GdInSe<sub>2</sub> (R-3m) | r2SCAN+rVV10 | conventional cell volume (hexagonal axes, Z = 3) 342.5 Å³
CuGaSe<sub>2</sub> (P3m1) | GGA-PBEsol | conventional cell volume 87.18 Å³ | number of formula units Z 1
C15 MgZn<sub>2</sub> (Fd-3m) | r2SCAN+SOC | cell volume 385.1 Å³ | number of atoms in the cell 24
MgCdTe2 (Cm) | r²SCAN | unit cell volume 552.0 Å³ | number of atoms in the cell 16
Be<sub>2</sub>MoN<sub>4</sub>Zn (I-42m) | r2SCANh | cell volume (Z = 2) 157.1 Å³
CLiNaO<sub>3</sub> (P-62m) | r²SCAN | conventional cell volume 198.0 Å³ | number of atoms in the cell 18
BaSrMg4Cu4 (Cmmm) | HSE06 | volume of the conventional unit cell 473.7 Å³ | number of atoms in the cell 20
NTiW (I4<sub>1</sub>md) | PET-MAD-S 1.6 (machine-learned potential) | cell volume V 144.1 Å³ | number of formula units Z 4
Ir<sub>3</sub>Ta (P6<sub>3</sub>/mmc) | r²SCAN | conventional cell volume (16 atoms) 237.1 Å³
In3Ga2AsBi4 (Imm2) | r²SCAN | cell volume V 676.1 Å³ | number of formula units Z 2 | volume per atom 33.80 Å³
O<sub>8</sub>SrTe<sub>3</sub> (P4<sub>2</sub>/m) | r2SCAN+rVV10 | conventional cell volume 314.6 Å³ | number of formula units Z 2 | volume per atom 13.11 Å³
B4AsP3 (P-43m) | MS1 | cell volume (Z = 1) 97.21 Å³ | volume per atom 12.15 Å³